Computed values

We ran HSE06 on C₂Si₂Ti₃V (No. 6) and found that its cell volume is 99.38 Å³ and its number of atoms in the cell is 8.
We ran PET-OMAD-S+D3(BJ) (machine-learned potential) on wurtzite MgTe (P63mc) and found that its unit cell volume is 128.2 Å³, its number of formula units Z is 2 and its volume per atom is 32.05 Å³.
When η-CFe₂ is calculated with r²SCAN, the unit cell volume (Z = 2) is 56.76 Å³ and the volume per atom is 9.460 Å³.
We ran LDA on chalcopyrite-type CuN₂P and found that its conventional cell volume (16 atoms) is 148.4 Å³.